crystal, system, functional, "Mn magnetic moment (topmost sites, within atomic spheres) [μ_B]"
(0001)-oriented C14 NbMn2 surface, a half layer of Mn termination above Nb, r2SCAN, 4.06